With r2SCAN, we obtain for Cd₃Mg₃SeTe₅ [#156] ((10-10)-plane biaxial strain: +3.6%) a computed band gap of 0.91 eV.
With HSE06@PBE, we obtain for a two-dimensional structure of HfSSe a computed band gap of 1.68 eV.
Calculations on GaAlAsSb [P3m1] with PBE+D3(BJ) yield a computed band gap of 0.31 eV.
Calculations on cubic perovskite cesium cadmium fluoride [#221] ((001)-plane biaxial strain: +2%) with HSE06@PBE yield a computed band gap of 5.13 eV.
With r²SCAN+D3(BJ), we obtain for As₂Mg₂Sr [#164] a computed band gap of 1.72 eV.
With PBEsol, we obtain for Ag₃B₂La [#191] (fixed LaRh₃B₂ cell) a computed band gap of 0.00 eV.
Calculations on AuBi₂GeTe₅ [#10] with r²SCAN+rVV10 yield a computed band gap of 0.24 eV.
With G0W0 with spin-orbit coupling, we obtain for CsBiS2 [R-3m] a computed band gap of 1.68 eV. Experiment gives CsBiS2 (γ) a band gap of 1.1 eV.
Calculations on Cs2N5(N3) [Imm2] with HSE06 yield a computed band gap of 4.56 eV.
Calculations on Cd₂STe [#115] ((001)-plane biaxial strain: +1.5%) with HSE06@PBE yield a computed band gap of 1.28 eV.
Calculations on Ga₄PtSi₂Sr [#166] with r²SCAN+rVV10 yield a computed band gap of 0.00 eV.
With PBE, we obtain for the (010) face of AlGaLi₂O₄ [#12] (4.3 Å thin film) a computed band gap of 1.92 eV.